r2SCAN gives Pd₂Zn (I4/mmm, No. 139) a bulk modulus B_0 of 167 GPa.
r2SCAN+rVV10 gives melt-quenched amorphous Ge–Te–Se (26 at.% Ge, 40 at.% Te and 34 at.% Se) (remark: a learned potential made the glass; this method failed its lab check; its conductivities tend to be low) a thermal conductivity at 600 K from Allen-Feldman theory of 0.125 W m-1 K-1.
r2SCAN predicts that Sr3Zn2Al4 (C2/m) has an ω_p of 3.12 eV, a root-mean-square Fermi velocity of 5.20 ×10⁵ m/s, a bulk resistivity × electron mean free path of 28.4 ×10⁻¹⁶ Ω m², a min. plasma freq. of 2.27 eV, a maximum plasma frequency of 3.73 eV and a best-axis ρλ of 19.8 ×10⁻¹⁶ Ω m².
r2SCAN+rVV10 gives Tl2OsBr2Cl4 (C2/m) a valence-band separation E_v1 − E_v2 within the VBM spin channel of 0.42 eV.
r2SCAN predicts that the (010) surface plane of Mg₂Cd₂HgS₅ (Cm, No. 8) (film 8.2 angstroms in thickness) has a surface energy per unit area of 0.49 J/m2.
r2SCAN predicts that Ca₂Au₂AsP (P-6m2, No. 187) has an elastic stiffness constant C11 of 165 GPa, an elastic stiffness constant C12 of 89.5 GPa, an elastic stiffness constant C13 of 28.5 GPa, an elastic stiffness constant C33 of 90.4 GPa and an elastic stiffness constant C44 of 26.8 GPa.
BEEF-vdW gives V5CuC2 (Immm) a V/N of 11.3 Å3/atom.
r2SCAN gives a-Ni–W–Zr (67 at.% Ni, 17 at.% W and 16 at.% Zr) (remark: a learned potential made the glass) a ρ of 10.671 g/cm³ and a formation energy E_f of -0.087 eV/atom.
r2SCAN gives Hf₃Ni₄Bi₄ (I-42m, No. 121) a net magnetic moment μ of 0.00 μB per atom.
r2SCAN predicts that MgZrAu₄ (Cmmm, No. 65) has a G of 46.1 GPa, a Young's modulus of 124 GPa, a Poisson ratio (ν) of 0.35, a mass density of 13.8 g/cm³, a bulk modulus (K) of 136 GPa and an A_U of 2.2.
HSE06 with spin–orbit coupling predicts that Hf₂ZrPd₄Sb₄ (I-42m, No. 121) has a S_a (undoped, 600 K) of 106 μV K⁻¹, a S_a (undoped, 900 K) of 65 μV K⁻¹, a c-axis Seebeck coefficient α_c (undoped, T = 600 K) of -118 μV K⁻¹ and a c-axis Seebeck coefficient α_c (undoped, T = 900 K) of -107 μV K⁻¹.
r2SCAN predicts that AcBO3 (Pnma) has an electron effective mass of 0.48 m_0.
r2SCAN predicts that Sc₅SnS₄ (C2/m, No. 12) has a V/N of 19.2 Å3/atom.
r2SCAN+rVV10 gives the (10-11) surface plane of Sr₅As₃H (P6₃/mcm, No. 193) (terminated by a half layer of Sr₂H, with As beneath) a perpendicular relaxation of the outermost hydrogen atoms away from the slab's central plane of -0.48 Å and a perpendicular relaxation of the outermost strontium atoms away from the slab's central plane of -0.50 Å.
r2SCAN gives Ca₂Ir₄GeSi₃ (P-4m2, No. 115) a reflectivity at 450 nm of 49 %, a reflectivity at 550 nm of 55 %, a reflectivity at 633 nm of 57 % and a reflectivity at 650 nm of 57 %.
r2SCAN predicts that Eu-151 Moessbauer spectrometry of EuSe₂O₅ (P-1, No. 2) has an average isomer shift relative to EuF₃ of -6.5 mm/s.
r2SCAN predicts that Ti₂Ni₂Si₃ (Cmcm, No. 63) (remark: the crystal is unstable) has a driving force (−ΔE) for reaction with solid copper of 0.22 eV per Cu atom.
r2SCAN predicts that Sr₂MgAg₄In₃ (P-4m2, No. 115) has an average Bader charge of Sr of 1.41 e, an average Bader charge of Mg of 1.37 e, an average Bader charge of Ag of -0.92 e and an average Bader charge of In of -0.17 e.
r2SCAN+rVV10 predicts that Zn3SnGe2Sb2Te2 (I-4m2) has a net magnetic moment μ of 0.00 μB per atom.
HSE06 gives LaTiF₆ (Immm, No. 71) a computed band gap of 3.10 eV.
r2SCAN+rVV10 predicts that BaIrSb₂ (Cmcm, No. 63) has a density of states at the Fermi level with spin-orbit coupling of 0.38 per eV per atom.
PET-OMat-S (machine-learned potential) gives NiAlPSe (R3m, No. 160) a c44 of 13.73 GPa, a Poisson's ratio from the Hill-averaged bulk and shear moduli of 0.378, a polycrystalline longitudinal sound velocity of 5.152 km s⁻¹, an isotropic aggregate V_S of 2.280 km s⁻¹ and a Debye temperature derived from elastic moduli of 283.0 K.
r2SCAN-L predicts that Mg₃Sc₂Rh (P4/mmm, No. 123) (remark: doubtful) has a N(E) within ~0.2 eV of E_F of 0.514 states/eV per atom.
r2SCAN shifted to the HSE06 gap predicts that SrIn₂(P₂O₇)₂ (C2/c, No. 15) has a long-wavelength limit of the optical refractive index n_∞ of 1.64, an ε_∞ of 2.67, a refractive index n (λ = 589 nm) of 1.65, a birefringence in the long-wavelength limit of 0.009, a double refraction for 589 nm light of 0.010 and an Abbe value of 72.